DFT results

When ScHBr2 in P63/mmc is calculated with r²SCAN+rVV10, the unit-cell volume (8 atoms) is 154.1 Å³. When calcium metagermanate in No. 61 is calculated with r²SCAN, the unit-cell volume is 1094 Å³, the number of formula units Z is 16 and the volume per atom is 13.67 Å³.